DFT results

According to HSE06, carbon at the oxygen position (C_O) in a-Hf33.33O66.67 (site-averaged) (remark: this method missed its lab check; a learned potential made the glass; only 3 of 6 sites gave a value) has an E_vert(+2→+1) referenced to the valence band maximum of 4.33 eV and a vertical trap depth below the conduction band edge for q = +2 → +1 of 1.26 eV.

According to HSE06, a vacancy on the oxygen site (V_O) in a-Y40O60 (site-averaged) (remark: this method missed its lab check; a learned potential made the glass) has an E_vert(+1→+2) referenced to the valence band maximum of 2.67 eV, a vertical trap depth below the conduction band edge for q = +1 → +2 of 2.53 eV, an E_vert(-1→0) referenced to the valence band maximum of 3.84 eV and a vertical trap depth below the conduction band edge for q = -1 → 0 of 1.35 eV.

At the HSE06 level, beryllium at the silicon position (Be_Si) in a-Si42.86N57.14 (site-averaged) (remark: this method missed its lab check in oxides; a learned potential made the glass) shows an E_vert(-1→-2) referenced to the valence band maximum of 2.33 eV and a vertical trap depth below the conduction band edge for q = -1 → -2 of 1.88 eV.

At the HSE06 level, a silicon-on-nitrogen antisite (Si_N) in a-Si40N40O20 (site-averaged) (remark: this method missed its lab check in oxides; a learned potential made the glass; only 3 of 6 sites gave a value; often inside a band) shows an E_vert(+1→+2) referenced to the valence band maximum of -0.42 eV and a vertical trap depth below the conduction band edge for q = +1 → +2 of 5.22 eV.

According to HSE06, cobalt at the lanthanum position (Co_La) in a-La40O60 (site-averaged) (remark: this method missed its lab check; a learned potential made the glass) has an E_vert(+1→0) referenced to the valence band maximum of 1.91 eV, a vertical trap depth below the conduction band edge for q = +1 → 0 of 2.85 eV, an E_vert(0→-1) referenced to the valence band maximum of 3.12 eV, a vertical trap depth below the conduction band edge for q = 0 → -1 of 1.63 eV, an E_vert(-1→0) referenced to the valence band maximum of 0.59 eV and a vertical trap depth below the conduction band edge for q = -1 → 0 of 4.17 eV.

At the HSE06 level, an interstitial cobalt atom (Co_i) in a-Zr18.18Al18.18O63.64 (site-averaged) (remark: this method missed its lab check; a learned potential made the glass; only 1 of 6 sites gave a value) shows an E_vert(+1→0) referenced to the valence band maximum of 5.37 eV and a vertical trap depth below the conduction band edge for q = +1 → 0 of 0.17 eV.

At the HSE06 level, an interstitial iron atom (Fe_i) in a-Al40O60 (site-averaged) (remark: this method missed its lab check; a learned potential made the glass; often inside a band) shows an E_vert(+2→+3) referenced to the valence band maximum of -0.46 eV and a vertical trap depth below the conduction band edge for q = +2 → +3 of 5.92 eV.

According to HSE06, Ba on Ti's site in amorphous TiO2 (mean over sites) (remark: this method missed its lab check; a learned potential made the glass) has an E_vert(-1→-2) referenced to the valence band maximum of 2.86 eV and a vertical trap depth below the conduction band edge for q = -1 → -2 of 1.38 eV.